When KGd(SO₄)₂·H₂O (space group P2₁/c, No. 14) is calculated with r2SCAN meta-GGA, the electrons per atom (filled shells, H 1s) is 0.3, the band centre from the valence band top (filled shells, H 1s) is -6.83 eV, the electrons per atom (filled shells, S 3p) is 1.2, the band centre from the valence band top (filled shells, S 3p) is -5.95 eV, the electrons per atom (filled shells, O 2p) is 4.9 and the band centre from the valence band top (filled shells, O 2p) is -2.77 eV. When AgCoPuCl₆ (silver cobalt plutonium chloride) (space group P3̄1c, No. 163) is calculated with r2SCAN+U, the electrons per atom (filled shells, Ag 4d) is 9.9, the band centre from the valence band top (filled shells, Ag 4d) is -1.93 eV, the electrons per atom (filled shells, Co 3d) is 7.2, the band centre from the valence band top (filled shells, Co 3d) is -3.99 eV, the electrons per atom (filled shells, Pu 6d) is 1.8 and the electrons per atom (filled shells, Pu 5f) is 5.2.